Computed values

At the PBEsol level, GaInAs2 strained by +0.5% and capped with InP, cation layer first shows a barrier strain magnitude of 0.423 %.